{"compound": "PbTiO4", "space_group": "I41md, #109", "method": "r²SCAN shifted to the HSE06 gap", "theoretical absorption threshold measured from the band-gap energy [eV]": 0.52, "direct absorption onset at α = 10 μm⁻¹ [eV]": 3.68, "direct optical absorption coefficient α at λ = 589 nm [per μm]": 0.00, "maximum theoretical PV efficiency for a 0.5-micrometer-thick absorber (direct absorption only) [%]": 3.7}
{"compound": "BaAgSeI", "space_group": "R-3m", "method": "r²SCAN+rVV10 shifted to the HSE06 gap", "theoretical absorption threshold measured from the band-gap energy [eV]": 0.05, "direct absorption onset at α = 10 μm⁻¹ [eV]": 3.34, "direct optical absorption coefficient α at λ = 589 nm [per μm]": 0.00, "maximum theoretical PV efficiency for a 0.5-micrometer-thick absorber (direct absorption only) [%]": 13.0}
{"compound": "C14H14Cl2CuN2", "space_group": "P-1, #2", "method": "r²SCAN+rVV10 shifted to the HSE06 gap", "theoretical absorption threshold measured from the band-gap energy [eV]": 0.04, "direct absorption onset at α = 10 μm⁻¹ [eV]": 3.17, "direct optical absorption coefficient α at λ = 589 nm [per μm]": 0.00, "maximum theoretical PV efficiency for a 0.5-micrometer-thick absorber (direct absorption only) [%]": 11.3}
{"compound": "Ca5Co2N6", "space_group": "C2/c, #15", "method": "r²SCAN shifted to the HSE06 gap", "theoretical absorption threshold measured from the band-gap energy [eV]": 0.12, "direct absorption onset at α = 10 μm⁻¹ [eV]": 1.87, "direct optical absorption coefficient α at λ = 589 nm [per μm]": 15, "maximum theoretical PV efficiency for a 0.5-micrometer-thick absorber (direct absorption only) [%]": 25.6}
{"compound": "Rb3TaPo3Se", "space_group": "R3m, #160", "method": "r²SCAN shifted to the HSE06 gap with spin–orbit coupling", "theoretical absorption threshold measured from the band-gap energy [eV]": 0.02, "direct absorption onset at α = 10 μm⁻¹ [eV]": 2.04, "direct optical absorption coefficient α at λ = 589 nm [per μm]": 12, "maximum theoretical PV efficiency for a 0.5-micrometer-thick absorber (direct absorption only) [%]": 31.7}
{"compound": "MnSnGeO6", "space_group": "P42nm, #102", "method": "r²SCAN+U shifted to the HSE06 gap", "theoretical absorption threshold measured from the band-gap energy [eV]": 0.97, "direct absorption onset at α = 10 μm⁻¹ [eV]": 3.84, "direct optical absorption coefficient α at λ = 589 nm [per μm]": 0.00, "maximum theoretical PV efficiency for a 0.5-micrometer-thick absorber (direct absorption only) [%]": 2.4}
{"compound": "In2NpCl4F2", "space_group": "C2/m, #12", "method": "r²SCAN+rVV10 shifted to the HSE06 gap", "theoretical absorption threshold measured from the band-gap energy [eV]": 0.18, "direct absorption onset at α = 10 μm⁻¹ [eV]": 3.34, "direct optical absorption coefficient α at λ = 589 nm [per μm]": 0.00, "maximum theoretical PV efficiency for a 0.5-micrometer-thick absorber (direct absorption only) [%]": 7.2}
{"compound": "Fr2TlAs", "space_group": "Amm2, #38", "method": "r²SCAN+rVV10 shifted to the HSE06 gap", "theoretical absorption threshold measured from the band-gap energy [eV]": 0.02, "direct absorption onset at α = 10 μm⁻¹ [eV]": 1.33, "direct optical absorption coefficient α at λ = 589 nm [per μm]": 25, "maximum theoretical PV efficiency for a 0.5-micrometer-thick absorber (direct absorption only) [%]": 14.2}
{"compound": "AgTeO4", "space_group": "Cccm, #66", "method": "r²SCAN shifted to the HSE06 gap", "theoretical absorption threshold measured from the band-gap energy [eV]": 0.00, "direct absorption onset at α = 10 μm⁻¹ [eV]": 1.78, "maximum theoretical PV efficiency for a 0.5-micrometer-thick absorber (direct absorption only) [%]": 28.2}
{"compound": "Li3FeRhO5", "space_group": "P-1, #2", "method": "r²SCAN+U shifted to the HSE06 gap", "theoretical absorption threshold measured from the band-gap energy [eV]": 0.03, "direct absorption onset at α = 10 μm⁻¹ [eV]": 1.79, "direct optical absorption coefficient α at λ = 589 nm [per μm]": 44, "maximum theoretical PV efficiency for a 0.5-micrometer-thick absorber (direct absorption only) [%]": 26.6}
{"compound": "Se2S", "space_group": "P21, #4", "method": "r²SCAN+rVV10 shifted to the HSE06 gap", "theoretical absorption threshold measured from the band-gap energy [eV]": 0.04, "direct absorption onset at α = 10 μm⁻¹ [eV]": 2.77, "direct optical absorption coefficient α at λ = 589 nm [per μm]": 0.00, "maximum theoretical PV efficiency for a 0.5-micrometer-thick absorber (direct absorption only) [%]": 16.5}
{"compound": "SrMg2Bi2", "space_group": "C2/m, #12", "method": "r²SCAN+rVV10 shifted to the HSE06 gap", "theoretical absorption threshold measured from the band-gap energy [eV]": 0.37, "direct absorption onset at α = 10 μm⁻¹ [eV]": 1.84, "direct optical absorption coefficient α at λ = 589 nm [per μm]": 24, "maximum theoretical PV efficiency for a 0.5-micrometer-thick absorber (direct absorption only) [%]": 11.2}
{"compound": "Ag2ZnSiTe4", "space_group": "I-4, #82", "method": "r²SCAN+rVV10 shifted to the HSE06 gap", "theoretical absorption threshold measured from the band-gap energy [eV]": 0.16, "direct absorption onset at α = 10 μm⁻¹ [eV]": 2.30, "direct optical absorption coefficient α at λ = 589 nm [per μm]": 5.1, "maximum theoretical PV efficiency for a 0.5-micrometer-thick absorber (direct absorption only) [%]": 26.7}
{"compound": "BaLa2In2S7", "space_group": "Pbam, #55", "method": "r²SCAN shifted to the HSE06 gap", "theoretical absorption threshold measured from the band-gap energy [eV]": 0.35, "direct absorption onset at α = 10 μm⁻¹ [eV]": 3.48, "direct optical absorption coefficient α at λ = 589 nm [per μm]": 0.00, "maximum theoretical PV efficiency for a 0.5-micrometer-thick absorber (direct absorption only) [%]": 10.9}
{"compound": "Cs3Na2NpCl9", "space_group": "P-3m1", "method": "r²SCAN+rVV10 shifted to the HSE06 gap", "theoretical absorption threshold measured from the band-gap energy [eV]": 0.53, "direct absorption onset at α = 10 μm⁻¹ [eV]": 4.36, "direct optical absorption coefficient α at λ = 589 nm [per μm]": 0.00, "maximum theoretical PV efficiency for a 0.5-micrometer-thick absorber (direct absorption only) [%]": 3.8}
{"compound": "LiTlMoBr6", "space_group": "P-3, #147", "method": "r²SCAN+U+rVV10 shifted to the HSE06 gap", "theoretical absorption threshold measured from the band-gap energy [eV]": 0.05, "direct absorption onset at α = 10 μm⁻¹ [eV]": 0.96, "direct optical absorption coefficient α at λ = 589 nm [per μm]": 7.5, "maximum theoretical PV efficiency for a 0.5-micrometer-thick absorber (direct absorption only) [%]": 28.4}